{"compound": "Ti4PtAg", "space_group": "P4/mmm, no. 123", "method": "r²SCAN+SOC", "unit-cell volume [Å³]": 99.45, "number of atoms in the cell": 6}
{"compound": "(HCl)(Cl2)", "space_group": "P-1", "method": "r²SCAN+rVV10", "unit-cell volume [Å³]": 177.1, "number of formula units Z": 2, "volume per atom [Å³]": 22.14}
{"compound": "Zn4SeTe2S", "space_group": "Cm, no. 8", "method": "PET-OMat-S (machine-learned potential)", "unit-cell volume [Å³]": 410.0, "number of formula units Z": 2, "volume per atom [Å³]": 25.62}
{"compound": "MoReSe4", "space_group": "P-6m2, no. 187", "method": "rev-vdW-DF2", "unit-cell volume [Å³]": 121.6, "number of atoms in the cell": 6}
{"compound": "H4FeO2Cl2", "space_group": "C2/m", "method": "PBE", "unit-cell volume [Å³]": 236.0, "number of atoms in the cell": 18, "volume per atom [Å³]": 13.11}
{"compound": "Ba2N (dibarium nitride)", "space_group": "R-3m, no. 166", "method": "r2SCAN", "unit-cell volume (hexagonal axes, Z = 3) [Å³]": 320.2, "volume per atom [Å³]": 35.58}
{"compound": "AgAlGeSe4", "space_group": "I-4, no. 82", "method": "r²SCAN+rVV10", "unit-cell volume (14 atoms) [Å³]": 347.6}
{"compound": "CoNiPI", "space_group": "P3m1, no. 156", "method": "PBE", "unit-cell volume (4 atoms) [Å³]": 83.97, "volume per atom [Å³]": 20.99}
{"compound": "Cs2CO3 (dicesium carbonate)", "space_group": "P63/mcm, no. 193", "method": "rSCAN", "unit-cell volume (12 atoms) [Å³]": 244.7}
{"compound": "NbVO2F6", "space_group": "Amm2, no. 38", "method": "r²SCAN+rVV10", "unit-cell volume (Z = 2) [Å³]": 247.4}
{"compound": "Ti2TaW3", "space_group": "P3m1, no. 156", "method": "rVV10", "unit-cell volume [Å³]": 100.5, "number of atoms in the cell": 6}
{"compound": "Sr5MgS6", "space_group": "C2/m, no. 12", "method": "HSE06", "unit-cell volume (24 atoms) [Å³]": 620.1}
{"compound": "Nb5TiN6", "space_group": "P-3m1, no. 164", "method": "PBE", "unit-cell volume (Z = 1) [Å³]": 127.1, "volume per atom [Å³]": 10.59}
{"compound": "Mg2Ru3O8", "space_group": "C2/m, no. 12", "method": "r²SCAN+U", "unit-cell volume [Å³]": 298.0, "number of formula units Z": 2}
{"compound": "ScCu5", "space_group": "F-43m, no. 216", "method": "PBEsol", "unit-cell volume [Å³]": 309.9, "number of formula units Z": 4}
{"compound": "ScIrCuIn", "space_group": "F-43m", "method": "r2SCAN", "unit-cell volume (16 atoms) [Å³]": 265.0}
{"compound": "Te2Se", "space_group": "P63mc, no. 186", "method": "r²SCAN+rVV10", "unit-cell volume [Å³]": 183.4, "number of atoms in the cell": 6, "volume per atom [Å³]": 30.56}
{"compound": "Sc5Mo2C7", "space_group": "Cmmm, no. 65", "method": "r2SCAN", "unit-cell volume (Z = 2) [Å³]": 352.0}
{"compound": "RhCu2", "space_group": "I4/mmm, no. 139", "method": "PBEsol", "unit-cell volume (6 atoms) [Å³]": 73.21, "volume per atom [Å³]": 12.20}
{"compound": "ordered Hf0.5Zr0.5Se2", "space_group": "C2/m, no. 12", "method": "PBE+D3(BJ)", "unit-cell volume (12 atoms) [Å³]": 291.4}
{"compound": "CsSi2O3N", "space_group": "Imma, no. 74", "method": "r²SCAN+rVV10", "unit-cell volume [Å³]": 429.0, "number of atoms in the cell": 28}
{"compound": "1T-NbSe2", "space_group": "P-3m1", "method": "rev-vdW-DF2", "unit-cell volume (3 atoms) [Å³]": 64.74, "volume per atom [Å³]": 21.58}
{"compound": "Ta2CrMn2Fe", "space_group": "C2/m, no. 12", "method": "MACE-MPA-0 (machine-learned potential)", "unit-cell volume (Z = 2) [Å³]": 159.4, "volume per atom [Å³]": 13.28}
{"compound": "Cs2KPu3O12", "space_group": "R-3m, no. 166", "method": "r²SCAN+U", "unit-cell volume (hexagonal axes) [Å³]": 998.5, "number of formula units Z": 3}
{"compound": "CsGeI3 (cesium triiodogermanate)", "space_group": "R3m, no. 160", "method": "optB86b-vdW", "unit-cell volume (hexagonal axes) [Å³]": 628.0, "number of formula units Z": 3}
{"compound": "Mn2NiAl2B2", "space_group": "Cmmm, no. 65", "method": "r2SCAN", "unit-cell volume (Z = 2) [Å³]": 142.8}
{"compound": "NaLiWO4", "space_group": "Pnma, no. 62", "method": "r2SCAN", "unit-cell volume [Å³]": 315.8, "number of formula units Z": 4, "volume per atom [Å³]": 11.28}
{"compound": "Ni2SbO3", "space_group": "P-1, no. 2", "method": "r²SCAN+U", "unit-cell volume [Å³]": 165.2, "number of atoms in the cell": 12}
{"compound": "ZrAuGa", "space_group": "P-6m2", "method": "r²SCAN+rVV10", "unit-cell volume (6 atoms) [Å³]": 110.0}
{"compound": "NaPbF3", "space_group": "R3c, no. 161", "method": "r²SCAN+rVV10", "unit-cell volume (hexagonal axes) [Å³]": 459.0, "number of formula units Z": 6}
{"compound": "ordered Sn1.5Ge0.5C5", "space_group": "R3m, no. 160", "method": "SCAN+rVV10", "unit-cell volume (hexagonal axes, 42 atoms) [Å³]": 466.0, "volume per atom [Å³]": 11.09}
{"compound": "Ba2PtH4", "space_group": "I4/mmm, no. 139", "method": "HSE06", "unit-cell volume [Å³]": 244.9, "number of formula units Z": 2}